{"formula": "cubic ordered Mg0.25Hg0.75S", "sg": "P-43m, cubic", "case": "electron transport", "xc": "HSE06 + spin-orbit coupling", "Seebeck coefficient at 300 K (doping 1e+18 per cm³) [μV/K]": -243, "Seebeck coefficient at 300 K (doping 1e+19 per cm³) [μV/K]": -88, "Seebeck coefficient at 300 K (doping 1e+20 per cm³) [μV/K]": -25}